First-principles data

Calculations on Nb12In3Sn (space group Pmmm) with r2SCAN yield a resistivity times mean free path along worst axis of 11.7 ×10⁻¹⁶ Ω m² and a spin polarisation of current of -3 %.